- Cs2Pb2I3Cl2Br in Amm2: BEEF-vdW volume of the unit cell (20 atoms) 910.5 Å³, volume per atom 45.53 Å³
- trigonal Ba₆N₃Br₂Cl in P-3m1, #164: r²SCAN+rVV10 unit-cell volume 339.4 Å³, number of atoms in the cell 12
- cubic Rh₇Ag in Fm-3m, #225: DFT (PBEsol) unit cell volume 443.2 Å³, number of formula units Z 4
- tetragonal Ga₂Te₃ in I4₁md, #109: PET-MAD-S 1.6+D3(BJ) (machine-learned potential) cell volume 684.2 Å³, number of formula units Z 4, volume per atom 34.21 Å³
- orthorhombic ordered Ti₃Al₀.₅In₀.₅O in Amm2, #38: DFT (PBEsol) conventional cell volume (20 atoms) 280.5 Å³, volume per atom 14.03 Å³
- CaIrGe3 in I4mm: r2SCAN meta-GGA unit cell volume (Z = 2) 194.8 Å³
- rhombohedral Ag₃VSSe₃ in R3m, #160: HSE06 hybrid DFT unit cell volume (hexagonal axes) 712.7 Å³, number of formula units Z 3
- tetragonal Mn₂GeO₆ in P4₂/mnm, #136: r2SCAN meta-GGA unit-cell volume 166.3 Å³, number of formula units Z 2, volume per atom 9.240 Å³